DFT results

* Rb5As2Br2 in Cmce: r²SCAN+rVV10 electron effective mass 2.00 m₀
* Ga2Sc6N in Fm-3m: r2SCAN meta-GGA modulus of rigidity 47.5 GPa, Young's modulus (Y) 120 GPa, Poisson's ratio 0.27, density 4.16 g/cm^3, bulk modulus B 85.6 GPa, AU 0.68
* ordered InAl0.5Ga0.5Se3 in R3m, uniaxially strained by +0.75% along [11-20]: r²SCAN+D3(BJ) atomic volume 25.5 Å³/atom
* VNb3O8 in Cm: HSE06 hybrid DFT total magnetic moment per atom 0.00 μB/atom
* SnLa6P2Se3 in C2/m: r²SCAN+rVV10 electronic density of states at the Fermi level N(EF) 0.35 per eV per atom
* YTOS in I4/mmm: r2SCAN meta-GGA modulus of rigidity 67.5 GPa, Young's modulus (Y) 175 GPa, Poisson's ratio 0.29, density 4.25 g/cm^3, bulk modulus B 140 GPa, AU 0.65
* MnTlK2I6 in P1: r²SCAN+U+rVV10 E_f -1.01 eV/atom
* CdxZn1−xS (x = 0.375) in P63mc, randomly substituted solid solution: r²SCAN+rVV10 mixing energy 15.3 meV atom⁻¹, alloy interaction parameter 0.131 eV per shared site, density 4.48 g/cm^3, relative excess volume V^E/V_Vegard -0.2 %
* calcium hydride iodide in P4/nmm: HSE06 hybrid DFT calculated direct band gap 4.50 eV, calculated Eg^SOC 3.90 eV, calculated minimum vertical band gap in the presence of SOC 4.28 eV
* Pt3Ti2Zr3 in P63/mcm: r2SCAN meta-GGA principal EFG component Vzz at the Zr site -3.98 ×10²¹ V/m², asymmetry parameter of the electric field gradient at Zr 0.17, Zr NQCC (absolute value) 16.9 MHz, highest ν_NQR(Zr) 5.05 MHz, principal EFG component Vzz at the Ti site 2.07 ×10²¹ V/m², asymmetry parameter of the electric field gradient at Ti 0.00
* RhCa2 in I4/mmm: r²SCAN+rVV10 interband contribution to ε2 at 3 eV 3.9, interband contribution to ε2 at 5 eV 4.7
* PbHfO3 in Pbam: r2SCAN meta-GGA modulus of rigidity 78.9 GPa, Young's modulus (Y) 198 GPa, Poisson's ratio 0.26, density 10.2 g/cm^3, bulk modulus B 133 GPa, AU 0.11; vs lab value: bulk modulus = 142 GPa (orthorhombic perovskite)
* Li3FeN2 in Ibam: r2SCAN meta-GGA elastic stiffness C11 254 GPa, elastic stiffness C12 10.4 GPa, elastic stiffness C13 10.1 GPa, elastic stiffness C22 244 GPa, elastic stiffness C23 12.9 GPa, elastic stiffness C33 281 GPa
* W2TaHf2N5 in P3m1: MACE-MPA-0 (machine-learned potential) lowest optical phonon frequency at Γ (imaginary shown as negative) 55.06 cm^-1
* Sr7ZrB6O18 in R-3, beryllium dopant on a boron site (Be_B), growth conditions most conducive to defect formation: r²SCAN with HSE06 band edges midgap formation energy 1.07 eV
* ThSrF6 in Fm-3m: r2SCAN meta-GGA Th–F nearest-neighbor distance 2.24 Å, Sr–F nearest-neighbor distance 2.42 Å
* Cr2NaK3Br9 in P-3m1: r²SCAN+U+rVV10 principal EFG component Vzz at the Na site -0.28 ×10²¹ V/m², asymmetry parameter of the electric field gradient at Na 0.21, Na NQCC (absolute value) 0.703 MHz, highest ν_NQR(Na) 0.354 MHz, principal EFG component Vzz at the Cr site -5.34 ×10²¹ V/m², asymmetry parameter of the electric field gradient at Cr 0.02
* Ti4BN3 in Pm-3m: r2SCAN meta-GGA lowest optical phonon frequency at Γ (imaginary shown as negative) 271.6 cm^-1
* Al2PtNi5 in Pbam: r2SCAN meta-GGA bare plasma frequency ωpl 3.90 eV, RMS Fermi velocity 3.82 ×10⁵ m/s, ρ·λ 13.9 ×10⁻¹⁶ Ω m², ħω_p,min 3.79 eV, maximum plasma frequency 4.01 eV, ρλ product along the best axis 13.0 ×10⁻¹⁶ Ω m²
* GaTaOBr2Cl2 in P1: rev-vdW-DF2 ⟨dNN⟩ for Br 2.553 Å
* Sn2Ni2TaSc in R3m: r2SCAN meta-GGA atomic volume 18.2 Å³/atom
* V3WZr2 in R-3m: PET-OMat-S (machine-learned potential) atomic volume 17.1 Å³/atom
* RbTbCdBr6 in P-31c: r²SCAN+rVV10 (remark: 4f levels left out) hull distance 36 meV atom⁻¹, density 4.25 g/cm^3
* (1 0 0) Ni4Ti4Ge7 surface in I4/mmm, NSP calculation: r2SCAN meta-GGA work function φ 4.78 eV